First-principles data

Formula, Space group, Method, Result
Ga2IBr, Amm2, r2SCAN+rVV10, volume of the unit cell (8 atoms) 255.1 Å³
Co₃NiFe₄, "Im3̄m, no. 229", MEAM (force field), unit-cell volume 185.6 Å³; number of atoms in the cell 16
Li₇O₂BrCl₂, "I4/mmm, no. 139", r²SCAN, volume of the conventional unit cell (Z = 2) 309.4 Å³
DyGa₂Te₂, "P3̄m1, no. 164", r²SCAN, cell volume V 155.1 Å³; number of formula units Z 1; volume per atom 31.01 Å³
NaV₂O₅, "Pmmn, no. 59", GGA-PBEsol, volume of the unit cell 195.7 Å³; number of atoms in the cell 16
α-scandium, -, rVV10, conventional cell volume 48.64 Å³; number of atoms in the cell 2; volume per atom 24.32 Å³
lanthanum niobate, "I4₁/amd, no. 141", GGA-PBEsol, unit cell volume (24 atoms) 388.8 Å³
AlCu, "P4/mmm, no. 123", GGA-PBEsol, conventional cell volume 26.02 Å³; number of formula units Z 1
In₂SeS, "P3̄m1, no. 164", PBE+D3(BJ), conventional cell volume (8 atoms) 222.1 Å³; volume per atom 27.76 Å³
K₂PtP₂, "Cmcm, no. 63", GGA-PBE, conventional cell volume (Z = 4) 545.8 Å³; volume per atom 27.29 Å³
Ta₂GeB, "P6₃/mmc, no. 194", r²SCAN, unit cell volume 117.4 Å³; number of atoms in the cell 8
Sr2PdSe3, Immm, r²SCAN, unit cell volume 327.0 Å³; number of atoms in the cell 12
B4P2AsBi, Pmm2, GFN1-xTB (tight binding), cell volume 111.0 Å³; number of atoms in the cell 8; volume per atom 13.87 Å³
Cd₂Zn₃SSe₄, "R3m, no. 160", HSE, unit cell volume (hexagonal axes) 741.1 Å³; number of formula units Z 3
TiCoPt2Al2, Pm, GGA-PBEsol, unit cell volume 82.94 Å³; number of formula units Z 1
Si3O5F2, Ama2, r²SCAN, cell volume (Z = 4) 922.4 Å³; volume per atom 23.06 Å³
RaSnO3, Pm-3m, r²SCAN, cell volume V 73.06 Å³; number of formula units Z 1
FrReCl6, C2/c, r2SCAN+rVV10, unit cell volume 894.1 Å³; number of atoms in the cell 32; volume per atom 27.94 Å³
Al2PSb, I-42d, PET-MAD-S 1.6 (machine-learned potential), conventional cell volume 393.5 Å³; number of atoms in the cell 16
aluminum antimonide, "R3̄m, no. 166", r2SCAN+D4, "unit cell volume (hexagonal axes, Z = 6) 280.8 Å³; volume per atom 23.40 Å³"
Hf₂AlGe₂, "C2/m, no. 12", GGA-PBEsol, unit cell volume 174.1 Å³; number of formula units Z 2; volume per atom 17.41 Å³
HfSi₂N₄, "Cc, no. 9", PET-OMAD-S (machine-learned potential), unit cell volume 296.9 Å³; number of atoms in the cell 28
ZrGeS₂Se₂, "P3̄m1, no. 164", r2SCAN+rVV10, unit cell volume 137.4 Å³; number of atoms in the cell 6
Bi₃VMoSiO₁₂, "P1, no. 1", r²SCAN, cell volume V 240.5 Å³; number of formula units Z 1
NaCaCu₂Sb₄, "P4mm, no. 99", GGA-PBEsol, cell volume 184.2 Å³; number of formula units Z 1
PaAl₄, "Imma, no. 74", r²SCAN, unit cell volume (20 atoms) 377.6 Å³
Ra₂CuMn(P₂O₇)₂, "P1, no. 1", r2SCAN+U, volume of the conventional unit cell 302.7 Å³; number of atoms in the cell 22; volume per atom 13.76 Å³
FeCo₉Pt₂, "P3m1, no. 156", EAM (force field), unit cell volume (Z = 1) 140.3 Å³
Ca₈Ta₁₁PO₃₈, "P2, no. 3", r2SCANh, unit cell volume (Z = 1) 773.1 Å³
HfNbN2, P4/mmm, PET-OMAD-S (machine-learned potential), unit cell volume 43.68 Å³; number of atoms in the cell 4
Sc₃Al₂N₅, "C2/m, no. 12", PET-MAD-S 1.6 (machine-learned potential), unit cell volume 202.4 Å³; number of atoms in the cell 20
ScAgGe, "P6̄m2, no. 187", GGA-PBEsol, cell volume (6 atoms) 108.8 Å³